{"formula": "Ni3Cu", "sg": "P-6m2", "xc": "r2SCAN", "field gradient Vzz (Cu) [×10²¹ V/m²]": -0.66, "field gradient's asymmetry (Cu)": 0.00, "quadrupole coupling size (Cu) [MHz]": 3.52, "highest NQR line (Cu) [MHz]": 1.76}
{"formula": "monoclinic Ga2AlTe3", "sg": "C2/m, #12", "xc": "r2SCAN+rVV10", "field gradient Vzz (Al) [×10²¹ V/m²]": -3.43, "field gradient's asymmetry (Al)": 0.07, "quadrupole coupling size (Al) [MHz]": 12.2, "highest NQR line (Al) [MHz]": 3.64}
{"formula": "monoclinic PdPtSn2", "sg": "P2_1/m, #11", "xc": "r2SCAN", "field gradient Vzz (Pd) [×10²¹ V/m²]": 5.90, "field gradient's asymmetry (Pd)": 0.41, "quadrupole coupling size (Pd) [MHz]": 94.2, "highest NQR line (Pd) [MHz]": 27.4}
{"formula": "tetragonal La2RuZnC", "sg": "P4/mmm, #123", "xc": "r2SCAN", "field gradient Vzz (C) [×10²¹ V/m²]": -3.65, "field gradient's asymmetry (C)": 0.00}